r²SCAN predicts that HfRh4ScSi2 [Amm2] has an interband part of Im ε(ω) at a photon energy of 3 eV of 14 and an interband part of Im ε(ω) at a photon energy of 5 eV of 12.

r²SCAN gives Na9Sn4 [P63/mmc] an interband part of Im ε(ω) at a photon energy of 3 eV of 15 and an interband part of Im ε(ω) at a photon energy of 5 eV of 3.1.

r²SCAN predicts that Ca2AlGe [Amm2] has an interband part of Im ε(ω) at a photon energy of 0.5 eV of 2.4, an interband part of Im ε(ω) at a photon energy of 0.75 eV of 3.6, an interband part of Im ε(ω) at a photon energy of 1 eV of 9.7, an interband part of Im ε(ω) at a photon energy of 1.25 eV of 9.9, an interband part of Im ε(ω) at a photon energy of 1.5 eV of 16 and an interband part of Im ε(ω) at a photon energy of 2 eV of 16.

r²SCAN gives GaY6Zn2 [Immm] an interband part of Im ε(ω) at a photon energy of 0.5 eV of 67, an interband part of Im ε(ω) at a photon energy of 0.75 eV of 46, an interband part of Im ε(ω) at a photon energy of 1 eV of 32, an interband part of Im ε(ω) at a photon energy of 1.25 eV of 30, an interband part of Im ε(ω) at a photon energy of 1.5 eV of 24 and an interband part of Im ε(ω) at a photon energy of 2 eV of 16.